First-principles data

DFT (PBEsol) predicts that Cd2Mg2TeSe3 (P1, #1) has a unit-cell volume of 229.1 Å³, a number of atoms in the cell of 8 and a volume per atom of 28.63 Å³.

PET-OMat-S (machine-learned potential) predicts that LiZr4 (C2/m, #12) has a volume of the unit cell of 214.5 Å³, a number of formula units Z of 2 and a volume per atom of 21.45 Å³.

r2SCAN meta-GGA predicts that Pb7In2 (P-31m, #162) has a volume of the unit cell of 272.4 Å³ and a number of formula units Z of 1.

HSE06 hybrid DFT gives ScTa3O6 (P6322) a volume of the conventional unit cell of 235.4 Å³ and a number of atoms in the cell of 20.

r2SCAN meta-GGA gives SiN2 (Pa-3) a volume of the unit cell (Z = 4) of 87.58 Å³.

r2SCAN meta-GGA predicts that CuFe (Cmme, #67) has a unit cell volume of 93.84 Å³ and a number of atoms in the cell of 8.

r2SCAN meta-GGA gives MoNb3CN2 (I4mm, #107) a unit-cell volume of 166.3 Å³ and a number of formula units Z of 2.

PET-OMat-S (machine-learned potential) predicts that Hf2ZrCrN4 (Pmmm) has a cell volume (8 atoms) of 89.62 Å³ and a volume per atom of 11.20 Å³.

PBE+D3 gives AlGaIn2Sb4 (P-4m2, #115) a cell volume V (8 atoms) of 261.9 Å³ and a volume per atom of 32.74 Å³.

DFT (PBE) gives SrSiH6 (C2/c) a unit cell volume (Z = 4) of 316.2 Å³ and a volume per atom of 9.880 Å³.

DFT (PBEsol) predicts that Ti6CN5 (P2/m, #10) has a unit-cell volume (Z = 1) of 112.8 Å³.

DFT (PBEsol) predicts that Na5KSb2O8 (P2, #3) has a unit-cell volume of 207.2 Å³ and a number of atoms in the cell of 16.

OFR2 gives PtScC2 (P4/nmm, #129) a volume of the unit cell of 98.16 Å³ and a number of formula units Z of 2.

DFT (PBEsol) predicts that ScF3 (Pm-3m) has a volume of the conventional unit cell (4 atoms) of 64.75 Å³.

r2SCAN meta-GGA gives Zr2LiN3 (R3m, #160) a volume of the conventional unit cell (hexagonal axes, 18 atoms) of 223.0 Å³ and a volume per atom of 12.39 Å³.

r²SCAN+SOC predicts that LaSrF5 (C2/c, #15) has a unit-cell volume (28 atoms) of 422.1 Å³.

r2SCAN meta-GGA predicts that MoMn3N4 (P3m1, #156) has a cell volume V (Z = 1) of 76.88 Å³.

MACE-MPA-0 (machine-learned potential) gives Mg2BN2Br (C2/c, #15) a conventional cell volume (Z = 4) of 380.7 Å³.

DFT-LDA predicts that Ni2RuW (I-4m2, #119) has a volume of the conventional unit cell of 97.03 Å³ and a number of atoms in the cell of 8.

PET-OMat-S (machine-learned potential) predicts that ZrTi2CN2 (I4mm, #107) has a volume of the conventional unit cell of 129.5 Å³ and a number of atoms in the cell of 12.

MACE-MPA-0+D3(BJ) (machine-learned potential) gives Ce2CaO4 (Fd-3m, #227) a volume of the conventional unit cell of 975.6 Å³ and a number of formula units Z of 8.

HISS gives CsRb2MnO4 (I-4) a cell volume (Z = 2) of 369.5 Å³.

DFT-LDA gives AlCuTa (I4mm, #107) a volume of the conventional unit cell (6 atoms) of 84.20 Å³ and a volume per atom of 14.03 Å³.

MS0 predicts that CdBa2Se2F2 (P-4m2, #115) has a volume of the conventional unit cell of 176.8 Å³ and a number of formula units Z of 1.